Task: estimate the r²SCAN+rVV10 with HSE06 band edges result for LuNbO4 (010) with a Zn3Mo2O9 (001) overlayer.
Answer: valence offset (film less substrate) 0.72 eV and conduction offset (film less substrate) -0.08 eV